r²SCAN gives Sr₇Sb₂O₁₂ (space group No. 155) a G-modulus of 50 GPa and an elastic modulus of 126 GPa.
r²SCAN gives a-WZr (atomic ratio W:Zr = 76:24) (remark: a learned potential made the glass; some cells are partly ordered; not converged) a S(300 K) of 1.0 μV/K.
r²SCAN+SOC gives NdNaSe₂ (space group No. 166) a Seebeck coefficient S of the undoped material at 900 K of -503 μV/K.
r²SCAN+rVV10 predicts that hexagonal antiperovskite Ba₃LiN has an average volume of lithium atoms by Bader partitioning of 18.1 Å³, an average volume of barium atoms by Bader partitioning of 41.8 Å³ and an average volume of nitrogen atoms by Bader partitioning of 18.9 Å³.
r²SCAN with HSE06 band edges gives a substitutional Mg impurity at the La site (Mg_La) in La₂SiO₄Se (space group No. 57) (Wyckoff 4d, x = 0.38, y = 0.54, z = 0.25) (remark: further charges may be stable) a spectral width of the emission at T = 300 K (e⁻ capture, initial q = 0) of 0.54 eV.
r²SCAN predicts that Cu₃LaSr (space group No. 63) has an ε_2 at 3 eV excluding the intraband (Drude) term of 7.1 and an ε_2 at 5 eV excluding the intraband (Drude) term of 3.4.
r²SCAN+U gives Ti₂FeCaO₆ (space group No. 137) a 300 K effective density of valence-band states N_V of 2.9e+20 per cm³, an energy offset ΔE to the next same-spin valence band of 0.00 eV and a separation of the valence-band edges of the two spin channels of 0.40 eV.
HSEsol gives AlMnCu₂ Heusler alloy (space group No. 225) a ΔE_f of -0.22 eV atom⁻¹.
r²SCAN+U gives AlMnF₅ (space group No. 71) a volumetric mass density of 3.44 g/cm^3. As measured, AlMnF5 (Ama2) has a density of 3.52 g/cm³ (pycnometry).
r²SCAN+rVV10 predicts that CsCu3O2 (space group P-3m1) has a calculated energy band gap of 1.74 eV.
GGA-PBEsol gives CdAlFe₆ (space group No. 115) (superlattice, 2/2 stacking) a volumetric mass density of 7.956 g/cm^3, a mean nearest-neighbor separation of 2.346 angstrom, a unit-cell edge length a of 4.625 angstrom, a c lattice constant of 9.261 angstrom, a mean Al–neighbor distance (12 nearest neighbors) of 2.551 angstrom and a mean Cd–neighbor distance (12 nearest neighbors) of 2.625 angstrom.
r²SCAN gives CuNi (space group No. 194) an average spin moment m_s per Ni site including the moments it induces of 0.36 Bohr magnetons.
HSE gives AgC₂N₃ (space group No. 62) a calculated energy band gap of 4.80 eV.
r²SCAN+rVV10 gives the P-3m1 CaMg₂N₂(10-11)/I-42d CdSiAs₂(110) interface a work of separation per unit area of 0.957 J/m2, a shortest nearest-neighbour distance across the interface of 1.73 angstrom and a potential step due to the interface dipole of -2.42 eV.
r²SCAN predicts that La3AlC (space group Pm-3m) has a bulk modulus of 58 GPa.
Boltzmann equation in PET-MAD, on a structure that the potential relaxed and DFT didn't gives Zn₂CdK₃P₃ (space group No. 63) (temperature: 300) a relative coherence contribution to the lattice thermal conductivity at 300 K (BTE, machine-learned potential) of 5.56 %, a four-phonon scattering fraction for heat-carrying phonons at 300 K (BTE, MLIP) of 12.7 %, a phonon mean free path at 50% cumulative lattice thermal conductivity at 300 K (BTE, machine-learning potential) of 29.3 nm, a BTE-calculated a-axis lattice thermal conductivity κ_L at T = 300 K using a machine learning potential (MLP) of 3.90 W/mK, a b-axis lattice thermal conductivity at 300 K (machine-learned interatomic potential, phonon BTE) of 4.18 W/mK and a c-axis phonon thermal conductivity κ_ph at T = 300 K (Boltzmann transport equation, MLFF) of 1.53 W/mK.
HSE gives PuBaCl₆ (space group No. 148) a calculated smallest valence-to-conduction band separation at the same k-point of 2.93 eV.
r²SCAN gives SnMoW (space group No. 139) (+1% biaxial strain in (001), no Poisson relaxation) (remark: without LO-TO splitting) an ω_max(Γ) of 246 cm^-1.
r²SCAN gives Sn₂IrMg (space group No. 63) (-3% uniaxial strain parallel to [001]) a longest center-to-vertex distance in the Ir coordination polyhedron of 2.986 angstrom and an average strain perpendicular to the loading direction of 1.041 %.
r²SCAN+rVV10 gives the Im-3m Ta(110)/I4mm Pb₂ZrTiO₆(110) [perovskite (100)] interface (remark: this method failed a lab check: work of separation) a work of separation per unit area of 2.28 J/m2.
r²SCAN predicts that AuAgBa₃ (space group No. 62) has a ΔE_f of -0.41 eV atom⁻¹.
HSE06+D3 predicts that monoclinic GaTe (space group C2/m) has a calculated smallest valence-to-conduction band separation at the same k-point of 1.57 eV, a calculated band gap with SOC of 1.46 eV, a volumetric mass density of 5.74 g/cm^3 and an energy relative to competing phases of -67 meV/atom. Experiment gives GaTe (C2/m) a band gap of 1.8 eV (layered, 0 K), a band gap of 1.66 eV (298 K) and a density of 5.44 g/cm³ (monoclinic).
r²SCAN+rVV10 with HSE06 band edges gives the I-42d CdGeAs₂(110)/Fm-3m Rb₂SnCl₆(110) heterojunction a hole barrier from CdGeAs₂ into Rb₂SnCl₆ of 3.29 eV and an electron barrier from Rb₂SnCl₆ into CdGeAs₂ of -0.0353 eV.
r²SCAN predicts that Ir₅Mo (space group No. 65) has a bare Drude plasma energy of 6.11 eV, a minimum unscreened plasma energy over polarizations of 4.99 eV, a lowest plasmon energy of 13.78 eV, a −ε_1/ε_2 at 633 nm of 0.33, a fraction of incident sunlight absorbed by an opaque specimen of 26 % and a T_vis of a 10 nm film of 8 %.
r²SCAN+U gives CrLiGe₂O₆ (space group No. 15) an average volume of lithium atoms by Bader partitioning of 3.5 Å³, an average volume of chromium atoms by Bader partitioning of 7.8 Å³, an average volume of germanium atoms by Bader partitioning of 7.4 Å³ and an average volume of oxygen atoms by Bader partitioning of 14.2 Å³.
HSE predicts that RuBaAs (space group No. 129) has a bulk modulus of 34 GPa.
r²SCAN predicts that Co₃Fe₅ (space group No. 71) has an average volume of iron atoms by Bader partitioning of 11.2 Å³ and an average volume of cobalt atoms by Bader partitioning of 11.9 Å³.
r²SCAN+rVV10 predicts that BeCd₃Te₄ (space group No. 215) has a largest principal value of the r2SCAN BTE lattice thermal conductivity tensor at 300 K of 4.47 W/mK.
r²SCAN predicts that V₃Bi₂Sr₃O₁₄ (space group No. 2) has a bulk modulus of 63 GPa.
PET-OMat-S (machine-learned potential) gives a substitutional Ni impurity at the Pt site (Ni_Pt) (4-fold site) in CuPt₃Y₂Ge₄ (space group No. 21) (1 out of 9) a ΔE_sub of 0.57 eV.
HSE predicts that C₈H₅CuN₇O₂ (space group No. 2) has a size of the largest magnetic moment inside any copper atomic sphere of 0.73 Bohr magnetons.
r²SCAN+rVV10 predicts that NiAu₂(NH₃)₂(CN)₄ (space group No. 15) has a hole effective mass along [001] of 0.15 mₑ, a hole effective mass along a* of 11 mₑ and a hole effective mass along [010] of 27 mₑ.